Simulation summary

When the niobium iridium silicide Nb₆IrSi (F4₁32) is calculated with r2SCAN meta-GGA, the modulus of elasticity in shear is 93 GPa and the elastic modulus is 242 GPa.

When the hafnium cadmium nitride Hf₂CdN (P6₃/mmc) is calculated with r2SCAN meta-GGA, the modulus of elasticity in shear is 86 GPa and the elastic modulus is 215 GPa.

We ran r2SCAN meta-GGA on V2Ni3Pd (Pmm2) and found that its modulus of elasticity in shear is 71.9 GPa, its elastic modulus is 194 GPa, its Poisson coefficient is 0.35, its mass density is 8.92 g/cm3 and its bulk modulus −V(∂P/∂V) is 208 GPa.

We ran r2SCAN meta-GGA on the dysprosium copper zinc silicide DyCuZnSi₂ (I-4m2) and found that its modulus of elasticity in shear is 57 GPa and its elastic modulus is 147 GPa.

When Li(O2)4 (R-3m) is calculated with r2SCAN+rVV10, the modulus of elasticity in shear is 14.1 GPa, the elastic modulus is 35.2 GPa, the Poisson coefficient is 0.25, the mass density is 2.15 g/cm3, the bulk modulus −V(∂P/∂V) is 22.9 GPa and the universal elastic anisotropy index is 0.32.

We ran r2SCAN+rVV10 on CH₄LiO₃P (P2₁/c) and found that its modulus of elasticity in shear is 8.7 GPa, its elastic modulus is 22.8 GPa, its Poisson coefficient is 0.31, its mass density is 1.75 g/cm3, its bulk modulus −V(∂P/∂V) is 19.4 GPa and its universal elastic anisotropy index is 0.85.

We ran r2SCAN meta-GGA on the lanthanum magnesium silicide LaMg₂Si₂ (P4/mmm) and found that its modulus of elasticity in shear is 53.7 GPa, its elastic modulus is 128 GPa, its Poisson coefficient is 0.19, its mass density is 3.73 g/cm3, its bulk modulus −V(∂P/∂V) is 69.4 GPa and its universal elastic anisotropy index is 0.18.

As measured, Li2BaSi (Pmmn) has a density of 2.95 g/cm³ (experimental). We ran r2SCAN meta-GGA on the lithium barium silicide Li₂BaSi (Pmmn) and found that its modulus of elasticity in shear is 16.3 GPa, its elastic modulus is 41.1 GPa, its Poisson coefficient is 0.26, its mass density is 3.01 g/cm3, its bulk modulus −V(∂P/∂V) is 27.6 GPa and its universal elastic anisotropy index is 1.3.